DD-RSH-CAM gives C replacing O (C_O) in Ag4O4Si (P4_2/n) (remark: further charges may be stable) a transition level above valence band (+2/0) of 1.05 eV, a transition level below conduction band (+2/0) of 1.46 eV, a transition level above valence band (0/-1) of 1.80 eV and a transition level below conduction band (0/-1) of 0.72 eV. r²SCAN gives NbSe4Zr2 (C2/m) a nearest neighbours (Nb–Se) of 2.65 Å and a nearest neighbours (Zr–Se) of 2.68 Å.